{"compound": "CuNi2Zn", "space_group": "Fm-3m", "method": "PBEsol", "unit cell volume [Å³]": 177.7, "number of formula units Z": 4, "volume per atom [Å³]": 11.10}
{"compound": "FeHf14O32Zr", "space_group": "P1", "method": "r²SCAN0", "cell volume [Å³]": 545.8, "number of formula units Z": 1}
{"compound": "BaBiLa", "space_group": "I4/mmm", "method": "r²SCAN+rVV10", "volume of the unit cell [Å³]": 474.4, "number of atoms in the cell": 12, "volume per atom [Å³]": 39.53}
{"compound": "SSiU", "space_group": "P4/nmm", "method": "PBEsol", "cell volume V (Z = 2) [Å³]": 107.9}
{"compound": "Ge2MnNaO6", "space_group": "C2/c", "method": "r²SCAN+U", "unit cell volume [Å³]": 464.8, "number of atoms in the cell": 40}
{"compound": "AlAsIn2N2", "space_group": "P3m1", "method": "PET-OMat-S (machine-learned potential)", "unit-cell volume [Å³]": 107.2, "number of atoms in the cell": 6}
{"compound": "ordered Cd0.5Zn0.5Se", "space_group": "P3m1", "method": "PBEsol", "volume of the unit cell [Å³]": 100.8, "number of atoms in the cell": 4, "volume per atom [Å³]": 25.20}
{"compound": "BLaRh", "space_group": "Cmmm", "method": "r2SCAN", "unit-cell volume [Å³]": 2350, "number of formula units Z": 44, "volume per atom [Å³]": 17.80}
{"compound": "In2Ga3P5", "space_group": "I-4m2", "method": "PET-OMat-S (machine-learned potential)", "unit-cell volume [Å³]": 459.9, "number of formula units Z": 2, "volume per atom [Å³]": 23.00}
{"compound": "Al2Cr2V3", "space_group": "R-3m", "method": "PBEsol", "unit cell volume (hexagonal axes, 21 atoms) [Å³]": 272.7}
{"compound": "Ge2O6Tc", "space_group": "Pbcn", "method": "r2SCAN", "unit cell volume [Å³]": 349.9, "number of atoms in the cell": 36}
{"compound": "Na5O5Ta", "space_group": "C2/c", "method": "r2SCAN", "unit-cell volume [Å³]": 610.7, "number of atoms in the cell": 44}
{"compound": "ordered In0.5Al2.5N2As", "space_group": "R3", "method": "PET-OMAD-S (machine-learned potential)", "volume of the conventional unit cell (hexagonal axes) [Å³]": 572.1, "number of atoms in the cell": 36}
{"compound": "FeGeSn2Sr", "space_group": "I4mm", "method": "r2SCAN", "unit cell volume [Å³]": 237.1, "number of formula units Z": 2}
{"compound": "Ag8In2Sn", "space_group": "C2/m", "method": "r2SCAN", "cell volume V [Å³]": 412.1, "number of formula units Z": 2}
{"compound": "Al2CrRh4Ru", "space_group": "P4/mmm", "method": "PBEsol", "conventional cell volume [Å³]": 106.7, "number of formula units Z": 1}
{"compound": "AsCsSr", "space_group": "P4/nmm", "method": "r²SCAN+rVV10", "conventional cell volume [Å³]": 242.9, "number of formula units Z": 2}
{"compound": "Al2Ga3N4P", "space_group": "Imm2", "method": "HSE06", "unit-cell volume (Z = 2) [Å³]": 250.0, "volume per atom [Å³]": 12.50}
{"compound": "BaCaTe2", "space_group": "P4/mmm", "method": "LDA", "cell volume V [Å³]": 144.1, "number of formula units Z": 1}
{"compound": "GeHf3O8", "space_group": "C2", "method": "SevenNet-0 (machine-learned potential)", "volume of the conventional unit cell [Å³]": 670.6, "number of atoms in the cell": 24, "volume per atom [Å³]": 27.94}
{"compound": "Co2IrMo2Pt3", "space_group": "Pmm2", "method": "HSE06", "unit cell volume (8 atoms) [Å³]": 114.5}
{"compound": "Al3As5In2", "space_group": "Cm", "method": "r2SCAN", "cell volume V [Å³]": 498.7, "number of formula units Z": 2, "volume per atom [Å³]": 24.94}
{"compound": "BaGa2P2O7", "space_group": "R32", "method": "N12", "remark": "doubtful: the cell's symmetry or starting geometry may have kept it from a lower structure", "unit cell volume (hexagonal axes) [Å³]": 604.8, "number of atoms in the cell": 36}
{"compound": "Ba3S5Se2Zr2", "space_group": "P4_2/mnm", "method": "r2SCAN", "unit-cell volume (Z = 4) [Å³]": 1328}